Simulation summary

C20H16Cl2O4S2 (P-1) by r2SCAN+rVV10 -> magnitude of e²qQ/h at the Cl site 68.8 MHz, position of the highest-frequency peak in the chlorine NQR spectrum 34.5 MHz
MgNi(TeO3)2 (C2/c) by r2SCAN+U -> magnitude of e²qQ/h at the Ni site 2.74 MHz, position of the highest-frequency peak in the nickel NQR spectrum 1.37 MHz, EFG Vzz (Te) -46.6 ×10²¹ V/m², EFG asymmetry (Te) 0.15
Ga₄Ni₅La₂ (#69) by DFT (r2SCAN) -> magnitude of e²qQ/h at the Ga site 34.2 MHz, position of the highest-frequency peak in the gallium NQR spectrum 17.4 MHz
CdCaRb₂Sb₂ (#72) by r2SCAN+rVV10 -> magnitude of e²qQ/h at the Ca site 1.73 MHz, position of the highest-frequency peak in the calcium NQR spectrum 0.360 MHz, EFG Vzz (Cd) -2.77 ×10²¹ V/m², EFG asymmetry (Cd) 0.20, EFG Vzz (Sb) -18.2 ×10²¹ V/m², EFG asymmetry (Sb) 0.57
Ir₂MgLa₂ (#127) by DFT (r2SCAN) -> magnitude of e²qQ/h at the Mg site 8.75 MHz, position of the highest-frequency peak in the magnesium NQR spectrum 2.63 MHz
Mn₂NbTi₆ (#12) by DFT (r2SCAN) -> magnitude of e²qQ/h at the Mn site 10.5 MHz, position of the highest-frequency peak in the manganese NQR spectrum 2.83 MHz
ErSI (Pmmn) by r2SCAN+rVV10 -> magnitude of e²qQ/h at the I site 196 MHz, position of the highest-frequency peak in the iodine NQR spectrum 58.6 MHz
Gd₄CaON₄ (#87) by DFT (r2SCAN) -> magnitude of e²qQ/h at the Gd site 360 MHz, position of the highest-frequency peak in the gadolinium NQR spectrum 184 MHz, EFG Vzz (O) -0.21 ×10²¹ V/m², EFG asymmetry (O) 0.00, magnitude of e²qQ/h at the O site 0.129 MHz, position of the highest-frequency peak in the oxygen NQR spectrum 0.039 MHz
In₃ZnAu₄Ba₂ (#115) by DFT (r2SCAN) -> magnitude of e²qQ/h at the Zn site 14.5 MHz, position of the highest-frequency peak in the zinc NQR spectrum 4.35 MHz
NdSBr (#14) by r2SCAN+rVV10 -> magnitude of e²qQ/h at the Br site 77.8 MHz, position of the highest-frequency peak in the bromine NQR spectrum 43.0 MHz
ZnIr₄Ca₂P₃ (#115) by DFT (r2SCAN) -> magnitude of e²qQ/h at the Zn site 0.371 MHz, position of the highest-frequency peak in the zinc NQR spectrum 0.111 MHz
K4U3MoO12 (I4/mmm) by r2SCAN+U -> magnitude of e²qQ/h at the Mo site 1.72 MHz, position of the highest-frequency peak in the molybdenum NQR spectrum 0.516 MHz
Ir₂NiSc (#123) by DFT (r2SCAN) -> magnitude of e²qQ/h at the Ni site 7.56 MHz, position of the highest-frequency peak in the nickel NQR spectrum 3.78 MHz
Ta4GaAl (P4/mcc) by DFT (r2SCAN) -> magnitude of e²qQ/h at the Ga site 27.9 MHz, position of the highest-frequency peak in the gallium NQR spectrum 13.9 MHz, EFG Vzz (Al) 1.42 ×10²¹ V/m², EFG asymmetry (Al) 0.00, magnitude of e²qQ/h at the Al site 5.03 MHz, position of the highest-frequency peak in the aluminum NQR spectrum 1.51 MHz
LaNi3Ga (Imma) by DFT (r2SCAN) -> magnitude of e²qQ/h at the Ga site 40.3 MHz, position of the highest-frequency peak in the gallium NQR spectrum 20.6 MHz
LaHgO2Cl (P21/m) by DFT (r2SCAN) -> magnitude of e²qQ/h at the Cl site 6.45 MHz, position of the highest-frequency peak in the chlorine NQR spectrum 3.45 MHz